Computed values

Y$_2$Cu$_2$Sn (space group Cmmm, no. 65) by r2SCAN meta-GGA => stiffness coefficient c$_{11}$ 131 GPa, stiffness coefficient c$_{12}$ 54.7 GPa, stiffness coefficient c$_{13}$ 61.7 GPa, stiffness coefficient c$_{22}$ 153 GPa, stiffness coefficient c$_{23}$ 49.4 GPa, stiffness coefficient c$_{33}$ 102 GPa
CoFeCm$_2$O$_6$ (space group P2$_1$/c, no. 14) by r2SCAN+U => volume per atom 11.3 Å³ per atom